DFT (r2SCAN) run on RhMn2N in R-3m, No. 166 finished: interband ε2 (3 eV) = 15, interband ε2 (5 eV) = 7.1
DFT (r2SCAN) run on AlBe2Zr2 in P4/mbm, No. 127 finished: interband ε2 (0.5 eV) = 41, interband ε2 (0.75 eV) = 31, interband ε2 (1 eV) = 28, interband ε2 (1.25 eV) = 30, interband ε2 (1.5 eV) = 29, interband ε2 (2 eV) = 26
DFT (r2SCAN) run on Ti2GeN in R-3m, No. 166 finished: interband ε2 (3 eV) = 11, interband ε2 (5 eV) = 8.2
DFT (r2SCAN) run on KBa2Bi2O7 in I4mm finished: interband ε2 (3 eV) = 1.8, interband ε2 (5 eV) = 2.7
DFT (r2SCAN) run on Pd2CaP2 in I4/mmm, No. 139 finished: interband ε2 (0.5 eV) = 13, interband ε2 (0.75 eV) = 6.9, interband ε2 (1 eV) = 8.9, interband ε2 (1.25 eV) = 12, interband ε2 (1.5 eV) = 12, interband ε2 (2 eV) = 13
DFT (r2SCAN) run on Cu3YLa in Cmcm, No. 63 finished: interband ε2 (0.5 eV) = 97, interband ε2 (0.75 eV) = 69, interband ε2 (1 eV) = 55, interband ε2 (1.25 eV) = 35, interband ε2 (1.5 eV) = 19, interband ε2 (2 eV) = 8.9
DFT (r2SCAN) run on Sc4GeTe3 in I4/mmm, No. 139 finished: interband ε2 (0.5 eV) = 15, interband ε2 (0.75 eV) = 11, interband ε2 (1 eV) = 6.6, interband ε2 (1.25 eV) = 7.0, interband ε2 (1.5 eV) = 8.1, interband ε2 (2 eV) = 9.4
DFT (r2SCAN) run on ZrHfSbP in P6_3mc, No. 186 finished: interband ε2 (0.5 eV) = 56, interband ε2 (0.75 eV) = 42, interband ε2 (1 eV) = 33, interband ε2 (1.25 eV) = 28, interband ε2 (1.5 eV) = 23, interband ε2 (2 eV) = 14
DFT (r2SCAN) run on InPdNiTi in F-43m, No. 216 finished: interband ε2 (3 eV) = 20, interband ε2 (5 eV) = 11
DFT (r2SCAN) run on Ga2Ni4Y2Sr in C2/m, No. 12 finished: interband ε2 (0.5 eV) = 76, interband ε2 (0.75 eV) = 49, interband ε2 (1 eV) = 37, interband ε2 (1.25 eV) = 24, interband ε2 (1.5 eV) = 19, interband ε2 (2 eV) = 14
DFT (r2SCAN) run on NbS (niobium monosulfide) in P-6m2, No. 187 finished: interband ε2 (0.5 eV) = 14, interband ε2 (0.75 eV) = 29, interband ε2 (1 eV) = 31, interband ε2 (1.25 eV) = 19, interband ε2 (1.5 eV) = 9.2, interband ε2 (2 eV) = 7.6
DFT (r2SCAN) run on GaCoFe2 in F-43m, No. 216 finished: interband ε2 (3 eV) = 13, interband ε2 (5 eV) = 6.0
r2SCAN+rVV10 run on Bi2MnEu in I4/mmm, No. 139 finished: interband ε2 (3 eV) = 13, interband ε2 (5 eV) = 8.9
DFT (r2SCAN) run on Y8Si3SeS4 in R-3m finished: interband ε2 (0.5 eV) = 6.3, interband ε2 (0.75 eV) = 3.9, interband ε2 (1 eV) = 6.8, interband ε2 (1.25 eV) = 6.9, interband ε2 (1.5 eV) = 8.3, interband ε2 (2 eV) = 9.0
DFT (r2SCAN) run on Au3CaSr in Cmcm, No. 63 finished: interband ε2 (3 eV) = 6.6, interband ε2 (5 eV) = 4.5
DFT (r2SCAN) run on Rh4La2P3 in I-4m2, No. 119 finished: interband ε2 (0.5 eV) = 28, interband ε2 (0.75 eV) = 41, interband ε2 (1 eV) = 39, interband ε2 (1.25 eV) = 30, interband ε2 (1.5 eV) = 19, interband ε2 (2 eV) = 16
DFT (r2SCAN) run on PdAuZn in I4mm finished: interband ε2 (0.5 eV) = 86, interband ε2 (0.75 eV) = 49, interband ε2 (1 eV) = 31, interband ε2 (1.25 eV) = 20, interband ε2 (1.5 eV) = 13, interband ε2 (2 eV) = 8.1
DFT (r2SCAN) run on Ba3In8Al3 in C2/m finished: interband ε2 (3 eV) = 13, interband ε2 (5 eV) = 3.8
DFT (r2SCAN) run on In3Pd4Sr2Sb in P-4m2, No. 115 finished: interband ε2 (3 eV) = 5.0, interband ε2 (5 eV) = 5.6
DFT (r2SCAN) run on Zr2LaSi4 in Immm, No. 71 finished: interband ε2 (0.5 eV) = 61, interband ε2 (0.75 eV) = 42, interband ε2 (1 eV) = 32, interband ε2 (1.25 eV) = 27, interband ε2 (1.5 eV) = 28, interband ε2 (2 eV) = 23
DFT (r2SCAN) run on GaRuNiZr in F-43m, No. 216 finished: interband ε2 (3 eV) = 16, interband ε2 (5 eV) = 12
DFT (r2SCAN) run on ZnHf3 in Pm-3m, No. 221 finished: interband ε2 (0.5 eV) = 79, interband ε2 (0.75 eV) = 43, interband ε2 (1 eV) = 49, interband ε2 (1.25 eV) = 43, interband ε2 (1.5 eV) = 37, interband ε2 (2 eV) = 24
DFT (r2SCAN) run on Ta3Pt in Pm-3n finished: interband ε2 (3 eV) = 17, interband ε2 (5 eV) = 11
DFT (r2SCAN) run on Cu2Pd3Sc2 in C2/m, No. 12 finished: interband ε2 (0.5 eV) = 54, interband ε2 (0.75 eV) = 41, interband ε2 (1 eV) = 29, interband ε2 (1.25 eV) = 20, interband ε2 (1.5 eV) = 18, interband ε2 (2 eV) = 15
DFT (r2SCAN) run on LaSiP in Cmcm, No. 63 finished: interband ε2 (0.5 eV) = 11, interband ε2 (0.75 eV) = 2.9, interband ε2 (1 eV) = 3.1, interband ε2 (1.25 eV) = 5.4, interband ε2 (1.5 eV) = 5.4, interband ε2 (2 eV) = 7.6
DFT (r2SCAN) run on Al3MoZr4 in P4/mmm, No. 123 finished: interband ε2 (0.5 eV) = 51, interband ε2 (0.75 eV) = 52, interband ε2 (1 eV) = 43, interband ε2 (1.25 eV) = 36, interband ε2 (1.5 eV) = 34, interband ε2 (2 eV) = 26
DFT (r2SCAN) run on Cu2RhMg in P4/mmm, No. 123 finished: interband ε2 (3 eV) = 11, interband ε2 (5 eV) = 6.1
DFT (r2SCAN) run on Nb3CTe3 in P2_1/m, No. 11 finished: interband ε2 (3 eV) = 13, interband ε2 (5 eV) = 10
DFT (r2SCAN) run on SnAlPd14 in P4/mmm, No. 123 finished: interband ε2 (0.5 eV) = 85, interband ε2 (0.75 eV) = 57, interband ε2 (1 eV) = 42, interband ε2 (1.25 eV) = 33, interband ε2 (1.5 eV) = 27, interband ε2 (2 eV) = 18
DFT (r2SCAN) run on InCo2U2 in P4/mbm, No. 127 finished: interband ε2 (3 eV) = 17, interband ε2 (5 eV) = 11
DFT (r2SCAN) run on AlZr2B2 in Cmmm, No. 65 finished: interband ε2 (3 eV) = 17, interband ε2 (5 eV) = 11
DFT (r2SCAN) run on Cu2ZrGe in Cmcm finished: interband ε2 (3 eV) = 15, interband ε2 (5 eV) = 10